r2SCAN+SOC run on CdZn3S4 (P-43m) finished: valence-band split-off energy = 0.056 eV, spin-orbit-induced spin splitting in the valence band = 0.00 meV, CB spin splitting = 0.00 meV
DFT-r2SCAN run on YBiMg2O6 (R3), at 600 K finished: third-order force as a percentage of the second-order force for classical thermal displacements = 22, four-phonon share of heat-carrying phonon scattering in per cent = 6, Wigner coherence term as a percentage of total κL = 12